Calculated properties

Cr9In7S24 in No. 8
functional: r2SCAN
volume of the unit cell (Z = 2): 1659 Å³

GeVCSn in Pmm2
functional: PET-MAD-S 1.6 (machine-learned potential)
volume of the unit cell (Z = 1): 73.74 Å³
volume per atom: 18.43 Å³

Ba2N in No. 166
functional: PET-OMAD-S (machine-learned potential)
volume of the unit cell (hexagonal axes): 309.0 Å³
number of atoms in the cell: 9
volume per atom: 34.33 Å³

Bi4CdSe7 in No. 164
functional: HSE06+D3
volume of the unit cell (Z = 1): 316.2 Å³

CeS5U2 in No. 33
functional: r2SCAN
volume of the unit cell (32 atoms): 728.3 Å³
volume per atom: 22.76 Å³

ordered Ge0.625Si0.375 in No. 8
functional: PBEsol
volume of the unit cell (16 atoms): 348.5 Å³

Br2Cl4Cs2Mo in No. 139
functional: HISS
volume of the unit cell: 604.9 Å³
number of atoms in the cell: 18

HfZr2 in No. 187
functional: SCAN
volume of the unit cell (3 atoms): 67.36 Å³